| Formula | Symmetry | Case | Theory | Sommerfeld coefficient γ [mJ/(mol K²)] |
|---|---|---|---|---|
| BPd<sub>6</sub>Zn<sub>2</sub> | - | (111) surface slab, thickness: approx. 9 Å, indexing: ordered cell, substitution: Rh for outermost Pd | PBEsol+DMFT | 21.726 |
| hexagonal AgGaTi | P6<sub>3</sub>/mmc, hexagonal | +0.5% isotropic strain within the (0001) plane | PBEsol+DMFT | 10.524 |